Compound & Space group & Method & Remark & Maximum zone-center phonon frequency (no LO-TO splitting) [1/cm] \\
\hline
Fe$_3$Co$_2$Pt$_6$Ni & Amm2 & PET-OMat-S (machine-learned potential) & without LO-TO splitting & 268 \\